Computed values

DFT-r2SCAN predicts that a neutral Hf vacancy in Hf3TiN4 (space group Pm-3m) (Hf-rich) has an unrelaxed formation energy E_f of 3.09 eV. DFT-r2SCAN gives a neutral vacant O site in HfO₄Zr (space group P2₁, No. 4) (site 2a at 0.04 0.25 0.73, O-rich) an unrelaxed formation energy E_f of 6.52 eV and a net moment change of 0.0 μ_B. DFT-r2SCAN gives a neutral vacant Ga site in tetragonal CoGa₃ (space group P4₂/mnm, No. 136) (site 4c at 0 0.5 0, Ga-rich) an unrelaxed formation energy E_f of 1.40 eV and a net moment change of 0.0 μ_B. DFT-r2SCAN predicts that a neutral vacant Sr site in rhombohedral Ca₂Pd₂Pt₇Sr (space group R3̄m, No. 166) (Sr-rich) has an unrelaxed formation energy E_f of 4.52 eV. DFT-r2SCAN gives a neutral Pd vacancy in YPdGa (space group Pnma) (Pd-rich) an unrelaxed formation energy E_f of 2.57 eV and a net moment change of 0.0 μ_B. r2SCAN+rVV10 gives a neutral vacant Sr site in orthorhombic As₆Sn₂Sr₅ (space group Pbam, No. 55) (site 2a at 0 0 0, Sr-rich) an unrelaxed formation energy E_f of 4.95 eV and a net moment change of 0.0 μ_B. DFT-r2SCAN gives a neutral Sr vacancy in SrCu2O4 (space group I41/a) (Sr-rich) an unrelaxed formation energy E_f of 10.67 eV and a net moment change of 2 μ_B. DFT-r2SCAN gives a neutral vacant Ge site in tetragonal Ge₂SrZn₂ (space group I4/mmm, No. 139) (Ge-rich) an unrelaxed formation energy E_f of 1.38 eV. DFT-r2SCAN predicts that a neutral vacant Si site in monoclinic GeNi₂Si (space group P2₁/m, No. 11) (Si-rich) has an unrelaxed formation energy E_f of 2.29 eV. DFT-r2SCAN gives a neutral vacant Bi site in parkerite-type Bi₂Rh₃S₂ (site 4i at 0.49 0 0.22, Bi-rich) an unrelaxed formation energy E_f of 1.87 eV and a net moment change of 0.0 μ_B. DFT-r2SCAN gives a neutral vacant Ta site in rhombohedral C₃NTa₆ (space group R3, No. 146) (site 9b at 0.01 0.67 0.17, Ta-rich) an unrelaxed formation energy E_f of 4.24 eV and a net moment change of 0.0 μ_B. DFT-r2SCAN gives a neutral vacant Y site in triclinic BiO₇Y₃ (space group P1̄, No. 2) (site 2i at 0.27 0.48 0.39, Y-rich) an unrelaxed formation energy E_f of 15.73 eV and a net moment change of 1 μ_B. DFT-r2SCAN predicts that a neutral B vacancy in Nb5B6 (space group Cmmm) (site 4j at 0 0.46 0.5, B-rich) has an unrelaxed formation energy E_f of 1.60 eV and a net moment change of 0.0 μ_B. DFT-r2SCAN predicts that a neutral Al vacancy in ZnAlPS (space group R3m) (Al-rich) has an unrelaxed formation energy E_f of 5.68 eV and a net moment change of 1 μ_B. DFT-r2SCAN gives a neutral Bi vacancy in BaBiO(BO3) (space group Pnma) (Bi-rich) an unrelaxed formation energy E_f of 7.17 eV and a net moment change of 1 μ_B. DFT-r2SCAN gives a neutral vacant O site in tetragonal NaO₄PrTi (space group P4/nmm, No. 129) (site 4f at 0.75 0.25 0.26, O-rich) an unrelaxed formation energy E_f of 6.14 eV and a change in total magnetic moment excluding 4f moments of 0.0 μ_B. r2SCAN+rVV10 predicts that a neutral Ni vacancy in TaNi2Te2 (space group Pnma) (site 4c at 0.1 0.25 0.19, Ni-rich) has an unrelaxed formation energy E_f of 1.50 eV and a net moment change of 0.0 μ_B. DFT-r2SCAN predicts that a neutral vacant Ag site in monoclinic Ag₃InO₈P₂ (space group C2/m, No. 12) (site 4i at 0.34 0 0.83, Ag-rich) (remark: Another defect let the crystal relax to a form that is 3 meV per atom lower, so the crystal is unstable at 0 K) has an unrelaxed formation energy E_f of 1.14 eV and a net moment change of 0.9 μ_B. DFT-r2SCAN gives a neutral vacant Gd site in monoclinic Gd₂O₇Si₂ (space group P2₁/c, No. 14) (site 4e at 0.03 0.11 0.36, Gd-rich) an unrelaxed formation energy E_f of 16.23 eV and a net moment change of 6 μ_B. DFT-r2SCAN predicts that a neutral vacant Sb site in hexagonal HfNi₂Sb (space group P6₃/mmc, No. 194) (Sb-rich) has an unrelaxed formation energy E_f of 3.33 eV. r2SCAN+rVV10 predicts that a neutral Sb vacancy in ScSb3Te6 (space group R-3m) (Sb-rich) (remark: ends as Te on Sb's site beside a vacancy of Te) has an unrelaxed formation energy E_f of 2.27 eV. DFT-r2SCAN gives a neutral vacant O site in pyrochlore Gd₂O₇Ru₂ (site 48f at 0.42 0.12 0.12, O-rich) an unrelaxed formation energy E_f of 4.63 eV and a net moment change of 0.0 μ_B.